{"compound": "ScPd", "space_group": "Pnma, no. 62", "method": "r²SCAN", "imaginary part of the interband dielectric function at 3 eV": 9.0, "imaginary part of the interband dielectric function at 5 eV": 11}
{"compound": "Ca2TiIr3", "space_group": "P63/mmc, no. 194", "method": "r²SCAN", "imaginary part of the interband dielectric function at 3 eV": 15, "imaginary part of the interband dielectric function at 5 eV": 7.8}
{"compound": "Au4GaGe", "space_group": "P4/mmm, no. 123", "method": "r²SCAN", "imaginary part of the interband dielectric function at 0.5 eV": 59, "imaginary part of the interband dielectric function at 0.75 eV": 48, "imaginary part of the interband dielectric function at 1 eV": 37, "imaginary part of the interband dielectric function at 1.25 eV": 18, "imaginary part of the interband dielectric function at 1.5 eV": 11, "imaginary part of the interband dielectric function at 2 eV": 6.2}
{"compound": "AgZr4S8", "space_group": "R-3m", "method": "r²SCAN", "imaginary part of the interband dielectric function at 0.5 eV": 0.54, "imaginary part of the interband dielectric function at 0.75 eV": 0.15, "imaginary part of the interband dielectric function at 1 eV": 0.01, "imaginary part of the interband dielectric function at 1.25 eV": 0.06, "imaginary part of the interband dielectric function at 1.5 eV": 0.09, "imaginary part of the interband dielectric function at 2 eV": 1.9}
{"compound": "ZrRhB4", "space_group": "Pbam, no. 55", "method": "r²SCAN", "imaginary part of the interband dielectric function at 0.5 eV": 68, "imaginary part of the interband dielectric function at 0.75 eV": 51, "imaginary part of the interband dielectric function at 1 eV": 33, "imaginary part of the interband dielectric function at 1.25 eV": 29, "imaginary part of the interband dielectric function at 1.5 eV": 21, "imaginary part of the interband dielectric function at 2 eV": 17}
{"compound": "Zr3TaRu4", "space_group": "Pmmm, no. 47", "method": "r²SCAN", "imaginary part of the interband dielectric function at 3 eV": 21, "imaginary part of the interband dielectric function at 5 eV": 15}
{"compound": "V2IrC", "space_group": "R3m", "method": "r²SCAN", "imaginary part of the interband dielectric function at 0.5 eV": 54, "imaginary part of the interband dielectric function at 0.75 eV": 87, "imaginary part of the interband dielectric function at 1 eV": 56, "imaginary part of the interband dielectric function at 1.25 eV": 37, "imaginary part of the interband dielectric function at 1.5 eV": 53, "imaginary part of the interband dielectric function at 2 eV": 38}
{"compound": "Sc3AlN", "space_group": "Cmmm, no. 65", "method": "r²SCAN", "imaginary part of the interband dielectric function at 0.5 eV": 21, "imaginary part of the interband dielectric function at 0.75 eV": 19, "imaginary part of the interband dielectric function at 1 eV": 17, "imaginary part of the interband dielectric function at 1.25 eV": 22, "imaginary part of the interband dielectric function at 1.5 eV": 19, "imaginary part of the interband dielectric function at 2 eV": 17}
{"compound": "La8As3Se5", "space_group": "R-3m", "method": "r2SCAN+rVV10", "imaginary part of the interband dielectric function at 3 eV": 4.5, "imaginary part of the interband dielectric function at 5 eV": 6.9}
{"compound": "Sr2CaAg4Zn3", "space_group": "P-4m2", "method": "r²SCAN", "imaginary part of the interband dielectric function at 0.5 eV": 108, "imaginary part of the interband dielectric function at 0.75 eV": 52, "imaginary part of the interband dielectric function at 1 eV": 38, "imaginary part of the interband dielectric function at 1.25 eV": 26, "imaginary part of the interband dielectric function at 1.5 eV": 17, "imaginary part of the interband dielectric function at 2 eV": 9.4}
{"compound": "CaMg3Cu2", "space_group": "P6/mmm, no. 191", "method": "r²SCAN", "imaginary part of the interband dielectric function at 0.5 eV": 135, "imaginary part of the interband dielectric function at 0.75 eV": 53, "imaginary part of the interband dielectric function at 1 eV": 26, "imaginary part of the interband dielectric function at 1.25 eV": 15, "imaginary part of the interband dielectric function at 1.5 eV": 9.3, "imaginary part of the interband dielectric function at 2 eV": 7.6}
{"compound": "Cu2AgZn2Al2", "space_group": "C2/m", "method": "r²SCAN", "imaginary part of the interband dielectric function at 0.5 eV": 54, "imaginary part of the interband dielectric function at 0.75 eV": 48, "imaginary part of the interband dielectric function at 1 eV": 45, "imaginary part of the interband dielectric function at 1.25 eV": 38, "imaginary part of the interband dielectric function at 1.5 eV": 31, "imaginary part of the interband dielectric function at 2 eV": 19}
{"compound": "Ti6PtC4", "space_group": "Cmcm", "method": "r²SCAN", "imaginary part of the interband dielectric function at 3 eV": 15, "imaginary part of the interband dielectric function at 5 eV": 11}
{"compound": "Na2AuZn3", "space_group": "R-3m, no. 166", "method": "r²SCAN", "imaginary part of the interband dielectric function at 3 eV": 4.5, "imaginary part of the interband dielectric function at 5 eV": 2.3}
{"compound": "BaAu2Bi2", "space_group": "I4/mmm, no. 139", "method": "r2SCAN+rVV10", "imaginary part of the interband dielectric function at 0.5 eV": 28, "imaginary part of the interband dielectric function at 0.75 eV": 14, "imaginary part of the interband dielectric function at 1 eV": 12, "imaginary part of the interband dielectric function at 1.25 eV": 10, "imaginary part of the interband dielectric function at 1.5 eV": 10, "imaginary part of the interband dielectric function at 2 eV": 13}
{"compound": "Zn2In2Sn", "space_group": "P2/m, no. 10", "method": "r²SCAN", "imaginary part of the interband dielectric function at 3 eV": 6.2, "imaginary part of the interband dielectric function at 5 eV": 1.5}